Simulation summary

- Hf2ReAg in P4/mmm: r2SCAN+rVV10 cell volume V 73.44 Å³, number of formula units Z 1
- BaZnO2 in P3121: Hartree-Fock cell volume V 211.4 Å³, number of atoms in the cell 12
- hexagonal V2Co3Si in No. 194: r2SCAN cell volume V 139.1 Å³, number of atoms in the cell 12
- tetragonal ZnAl2GeAs4 in No. 111: r2SCAN cell volume V 181.7 Å³, number of formula units Z 1
- trigonal RuRe3O12 in No. 150: r2SCAN cell volume V 359.8 Å³, number of formula units Z 1, volume per atom 22.49 Å³
- monoclinic GeSi9C2 in No. 8: PBEsol cell volume V 393.8 Å³, number of formula units Z 2
- tetragonal Ti2TaRu3 in No. 123: PBEsol cell volume V (6 atoms) 87.42 Å³
- trigonal BaLa4Y5 in No. 164: PBE cell volume V 719.6 Å³, number of formula units Z 2, volume per atom 35.98 Å³
- orthorhombic Ag2S in No. 63: HSE06 cell volume V (12 atoms) 269.3 Å³
- trigonal BaVSe4 in No. 159: r2SCAN cell volume V (Z = 6) 945.4 Å³
- tetragonal Hf3Zr4TiO16 in No. 119: r2SCAN cell volume V 527.0 Å³, number of atoms in the cell 48
- tetragonal Cs2In2Bi2S in No. 139: r2SCAN cell volume V (14 atoms) 559.7 Å³
- tetragonal RhCo2Ni in No. 123: PBEsol cell volume V (Z = 1) 45.39 Å³
- tetragonal BaFCl in No. 129: PBEsol cell volume V 134.9 Å³, number of atoms in the cell 6
- Ti4NO in I41md: r2SCAN cell volume V (Z = 4) 295.2 Å³
- hexagonal MoTe2 in No. 187: r2SCAN+rVV10 cell volume V (Z = 1) 84.84 Å³